Computed values

| formula | space group | case | functional | remark | result |
|---|---|---|---|---|---|
| actinium nickel gallium oxide Ac4NiGa3O12 | I4/mmm, no. 139 | - | r2SCAN+U | - | energy above the convex hull 19 meV per atom; density 9.32 g/cm³; formation energy E_f calculated with spin–orbit coupling (SOC) -2.884 eV/atom |
| LaYbAl3O7 | P21 | - | r²SCAN | - | n(Yb 4f) per atom summed over filled states 13.9; n(Al 3p) per atom summed over filled states 0.7; mean energy of the filled aluminum 3p states measured from the Fermi level -7.92 eV; n(O 2p) per atom summed over filled states 5.1; mean energy of the filled oxygen 2p states measured from the Fermi level -6.90 eV |
| Ca4Ni3Cu intermetallic | Pmm2, no. 25 | - | r²SCAN | - | elastic stiffness constant C44 27.5 GPa; elastic stiffness constant C55 26.4 GPa; elastic stiffness constant C66 24.7 GPa |
| PtPd6Au intermetallic | Fm-3m, no. 225 | - | EAM (force field) | - | isotropic aggregate VP 4.172 km s⁻¹; polycrystalline transverse sound velocity 1.855 km s⁻¹; θD from the mean sound velocity 253.1 K |
| La2NiIr2 intermetallic | Immm, no. 71 | - | r²SCAN | - | L* value 79; a* (CIELAB colour) 1; yellowness (b*) 2; chroma (C*ab) 3 |
| C13H10N2O4 | Pc, no. 7 | - | r2SCAN+rVV10 | - | energy above the convex hull 314 meV per atom; crystal binding energy relative to isolated atoms 5.17 eV/atom; density 1.59 g/cm³ |
| CuNiSn8 intermetallic | C222, no. 21 | - | GGA-PBEsol | doubtful | mean density of states in a window of roughly ±0.2 eV centred on EF 0.390 states/eV per atom |
| NdBrF2 | R-3m, no. 166 | - | r2SCAN+rVV10 | - | density of states effective mass for electrons 1.9 mₑ; electron effective density of states (Nc) at room temperature 6.5e+19 cm^-3; energy separation to the next conduction band 0.19 eV; mh 2.8 mₑ; DOS effective mass m*_DOS (holes) 5.4 mₑ; Nv at room temperature 3.2e+20 cm^-3 |
| TiF4 | P21/c | - | r2SCAN+rVV10 | without LO-TO splitting | top zone-centre optical mode 798 1/cm |
| 1T-PtTe2 | - | - | r²SCAN | - | degree of current spin polarization (negative when minority-spin dominated) 0.00 %; minimum plasma frequency over all directions 4.10 eV; largest principal value of the plasma frequency tensor 4.39 eV; electron mean free path–resistivity product λρ_0 18.8 10⁻¹⁶ Ω m²; ρ0λ along the optimal transport axis 18.7 10⁻¹⁶ Ω m²; resistivity–mean free path product along the least favorable axis 19.2 10⁻¹⁶ Ω m² |
| lanthanum manganese oxide La2MnO6 | C2/c, no. 15 | - | r2SCAN+U | - | avg. Bader charge (La) 2.19 e; avg. Bader charge (Mn) 2.02 e; avg. Bader charge (O) -1.07 e |
| wurtzite GaN | - | complex formed by a magnesium atom occupying a gallium lattice site and interstitial gallium (Mg(Ga)–Ga(i)) | HSE | Mg_Ga–Ga_i(+2) has rearranged away from the named sites | complex binding energy for EF at the VBM (positive if bound) 3.84 eV; complex binding energy for EF at midgap (positive if bound) 3.97 eV; complex binding energy for EF at the CBM (positive if bound) 1.57 eV; complex binding energy for neutral pair from neutral constituents (positive if bound) 4.64 eV |
| Sc2La6SO | Fm-3m, no. 225 | - | WC | - | mean density of states in a window of roughly ±0.4 eV centred on EF 1.311 states/eV per atom |
| scandium nickel phosphide ScNi4P3 | P4/mmm, no. 123 | - | r²SCAN | - | ρλ product along the least favorable axis 11.0 ×10⁻¹⁶ Ω m² |
| F | Cmce, no. 64 | P = 1 GPa | rVV10 | - | minimum optical phonon frequency ω_min at the Γ point (imaginary modes negative) 48.19 1/cm |
| scandium iron germanide ScFeGe | P-62m, no. 189 | - | r²SCAN | - | density 5.88 g/cm³; energy relative to competing phases 21 meV per atom; crystal binding energy relative to isolated atoms 4.76 eV/atom; total density of states (TDOS) at EF 0.25 per eV per atom |
| TiRh2Ge2 | I4/mmm | +2% biaxial strain in the (001) plane | r²SCAN | - | unit cell dimension a 4.025 Å; cell length c 10.02 Å; density 8.157 g/cm³; average nearest-neighbour interatomic distance 2.523 Å; smallest first-neighbour distance of titanium 3.081 Å; maximum first-shell bond length around titanium 3.214 Å |
| NiCu2 intermetallic | Cmmm, no. 65 | - | PBEsol+SOC | - | mean density of states in a window of roughly ±0.2 eV centred on EF 0.677 states/eV per atom |
| TbSeO3F | P21/m, no. 11 | - | r²SCAN | 4f levels left out | computed energy band gap 4.5 eV |
| Zr2Hf6CN7 | Pmmm, no. 47 | boron atom occupying a nitrogen lattice site (B(N)) (site 5 of 5), 1 out of 14 | r²SCAN | - | substitution energy 1.8 eV |
| Ca2InBi3 intermetallic | C2/c, no. 15 | - | r2SCAN+rVV10 | - | avg. Bader charge (Ca) 1.34 e; avg. Bader charge (In) 0.10 e; avg. Bader charge (Bi) -0.93 e |
| ZrMnGe | Pnma | (001) surface | r²SCAN | - | γ_surf 2.0 J/m^2 |
| Cs2CoTiS4 | Fddd | - | r2SCAN+rVV10 | - | energy above the convex hull 0.0 meV per atom; crystal binding energy relative to isolated atoms 4.36 eV/atom; density 3.48 g/cm³ |
| cobalt telluride CoTe | P63/mmc, no. 194 | - | r2SCAN+rVV10 | - | shear modulus μ 48 GPa; Young's modulus E 122 GPa |
| a-Al-La-Hf-O (cation ratio Al:La:Hf = 38:32:30) | - | - | r2SCAN+rVV10 | a learned potential made the glass | density 6.29 g/cm³ |
| natisite-type TiNa2GeO5 | - | - | r2SCAN shifted to the HSE06 gap | - | refractive index n (λ → ∞) 1.75; electronic part of the relative permittivity (εel) 3.08; refractive index n (λ = 589 nm) 1.78; birefringence in the long-wavelength limit 0.047; birefringence at a wavelength of 589 nm 0.047; constringence 40 |
| Nb3Co5 | Cmmm | - | r²SCAN | - | Nb 4d projected DOS at the Fermi level (states/eV per Nb atom) 0.58; Co 3d projected DOS at the Fermi level (states/eV per Co atom) 0.35 |
| stephanite (Ag5SbS4) | - | - | HSE06+D3 | - | enthalpy of formation -0.2 eV/atom |
| ordered Ga0.75Al0.25Sb | P-43m, no. 215 | hydrogen interstitial defect (H(i)) | r2SCAN+rVV10 with HSE06 band edges | - | (+1/-1) defect level above the top of the valence band 0.40 eV; (+1/-1) defect level below the bottom of the conduction band 0.66 eV |
| TiO | P1 | - | r2SCAN+U | - | avg. Bader charge (Ti) 1.40 e; avg. Bader charge (O) -1.40 e |
| CaMg3Si4O12 | C2 | at 300 K | r²SCAN | - | κ_lat 5.9 W/m-K; monoisotopic lattice thermal conductivity 5.9 W/m-K; lattice thermal conductivity including grain-boundary scattering (100 nm grains) 4.4 W/m-K; lattice thermal diffusivity 2.4 mm²/s; isochoric heat capacity Cv 2.50 MJ/(m³ K); heat-capacity-weighted mean anharmonic linewidth relative to frequency (%) 1.4 |
| InGa2Zn intermetallic | P4/mmm, no. 123 | - | GGA-PBEsol | - | minimum optical phonon frequency ω_min at the Γ point (imaginary modes negative) -40.79 1/cm |